Calculated properties

compound & symmetry & method & change in resistivity ρ on lowering the assumed scattering rate from Γ to Γ/10 [%] & paramagnetic-state power factor at 600 K from dynamical mean-field theory [μW/(cm K²)] & paramagnetic DMFT electronic thermal conductivity at 600 K [W/m-K] \\
\hline
orthorhombic Lu1 Mn2 & Cmcm & r²SCAN+DMFT at 600 K with a fixed double counting & 3 & 0.4 & 9.9 \\